NH4GaF4 (ammonium tetrafluorogallate) (space group I4/mcm, tetragonal), valence-band holes / HSE06+SOC / max. power factor/τ (T = 600 K): 21 ×10¹⁰ W/(m K² s) / max. power factor/τ (T = 900 K): 23 ×10¹⁰ W/(m K² s)